r2SCAN predicts that Ho2O3 (P-3m1) has a unit-cell volume of 65.95 Å³, a number of formula units Z of 1 and a volume per atom of 13.19 Å³.